Simulation summary

Crystal; Space group; Case; Theory; net magnetic moment μ [μ_B/atom]
MoHfSi; P-62m; -; r2SCAN; 0.19
OsKO3; R-3; -; r2SCAN; 0.00
Rb3NiO6; C2/c; -; r²SCAN+U; 0.00
Cs3OI; Pm-3m; -; r²SCAN+rVV10; 0.00
TlBr; P63/mmc; -; r²SCAN+rVV10; 0.00
FeBr2; -; freestanding sheet, bilayer, 180° twist, Br above subsurface Br; rev-vdW-DF2; 1.33
Nb2AgKO6; R3; -; r2SCAN; 0.00
VTl3O4; P63; -; r2SCAN; 0.00
Heusler SnTiRu2; Fm-3m; -; PBE; 0.00
IrZrP; P-6m2; -; r2SCAN; 0.00
ReBr4; Cmmm; -; r²SCAN+rVV10; 0.00
Rb2Mg(CO3)2; R-3m; -; r2SCAN; 0.00
Cs3SrCa2Bi3; Pmmn; -; r²SCAN+rVV10; 0.00
calcium ferrite-type V2NaO4; -; -; r²SCANh; 0.43
Li3SF; Pm-3m; -; r2SCAN; 0.00
Hf2NaBS2; P-3m1; -; r2SCAN; 0.00
ZrTiCH; P3m1; -; r2SCAN; 0.00
Li4Mo3O8; R3m; -; PBE; 0.00
Ru4AcP12; Im-3; -; r2SCAN; 0.00
Sn6RhSc2; Cmmm; -; r2SCAN; 0.00
TiCaN2; P4/nmm; -; r2SCAN; 0.00
α-CaH2; -; -; r²SCAN+rVV10; 0.00
Sn2OF2; C2/m; -; r²SCAN+rVV10; 0.00
PdH; P42/mmc; -; r2SCAN; 0.00
AlGaIr; F-43m; -; r2SCAN; 0.00
GeWO4; P2/c; -; r²SCAN+D4; 0.00
Bi2PtZr6; P-62m; -; r2SCAN; 0.00
BeTi2; P4/nmm; -; r²SCAN+rVV10; 0.00
CdCs2Cl2F2; I4/mmm; -; r²SCAN+rVV10; 0.00
BaCN2; R-3m; -; r²SCAN+rVV10; 0.00
BaRuOsO6; P2/m; -; r2SCAN; 0.00
GaCr4VGe2; I4/mcm; -; r2SCAN; 0.00